[HSE06] In2NSb (R3m): volume of the conventional unit cell (hexagonal axes) = 536.4 Å³, number of atoms in the cell = 24
[PET-MAD-S 1.6 (machine-learned potential)] BeZn3STe3 (R3m): volume of the conventional unit cell (hexagonal axes) = 590.7 Å³, number of formula units Z = 3, volume per atom = 24.61 Å³
[GGA-PBEsol] Ga2Al2PNSb2 (P2, no. 3): volume of the conventional unit cell (Z = 1) = 168.0 Å³
[GGA-PBEsol] PdNiIn4 (P4/mmm): volume of the conventional unit cell = 121.8 Å³, number of formula units Z = 1
[r²SCAN] MgPd2 (Pnma, no. 62): volume of the conventional unit cell (Z = 4) = 183.5 Å³
[r²SCAN] Ga3AsSb2 (Imm2): volume of the conventional unit cell (Z = 2) = 320.4 Å³, volume per atom = 26.70 Å³
[PBE+rVV10L] ZnGeAs2 (P-4m2, no. 115): volume of the conventional unit cell = 92.73 Å³, number of formula units Z = 1
[PET-OMat-S (machine-learned potential)] Ga3B3As4Sb2 (P3m1, no. 156): volume of the conventional unit cell (12 atoms) = 243.8 Å³
[MACE-MPA-0 (machine-learned potential)] NaCd2Ga (F-43m): volume of the conventional unit cell = 362.1 Å³, number of formula units Z = 4
[r²SCAN+rVV10] C19H6F6O6 (P2_1, no. 4): volume of the conventional unit cell (Z = 2) = 808.8 Å³
[GGA-PBEsol] LaAsS4 (I4_1/a, no. 88): volume of the conventional unit cell (24 atoms) = 548.1 Å³, volume per atom = 22.84 Å³
[r²SCAN] CaTh(AsO4)2 (I-4m2): volume of the conventional unit cell = 335.3 Å³, number of atoms in the cell = 24